Computed values

rev-vdW-DF2 run on monoclinic As2Te2S (C2/m) finished: binding energy Eb between chains = 390 meV/Å, formation energy of a single chain from the most stable bulk polymorph = 390 meV/Å